## Lu2UO5 (Cm)
r2SCAN results
total magnetic moment per formula unit: 2.0 μB

## YRh3 (P6_3/mmc)
r2SCAN results
magnetic moment per formula unit: 0.00 μB

## KCd4Tl (Cmmm)
r2SCAN results
total magnetic moment per formula unit: 0.00 μB

## rock-salt MgSe (Fm-3m)
r2SCAN+rVV10 results
total magnetic moment: 0.00 μB per formula unit

## NbCr2Se2S4 (Cm)
HSE06 results
remark: another spin order may be lower
net moment: 5.35 μB/formula unit

## Li3Nb5O14 (R3)
HSE06 results
magnetic moment: 0.00 μB per formula unit

## Na7Cu2Cl11 (P-1)
r2SCAN results
magnetic moment per formula unit: 0.00 μB

## paraelectric SbSI
r2SCAN+rVV10 results
magnetic moment per formula unit: 0.00 μB

## cubic SrTiO3
r2SCAN results
M_tot: 0.00 μB per formula unit

## hexagonal La2O2S (P-3m1)
r2SCAN+rVV10 results
magnetic moment: 0.00 μB/formula unit

## Bi13O20 (I23)
HSE06 results
remark: the magnetic order is undecided
magnetic moment per formula unit: 1.00 μB

## RbKMnFe4O9 (P-1)
r2SCAN+U results
magnetic moment: 3.00 μB per formula unit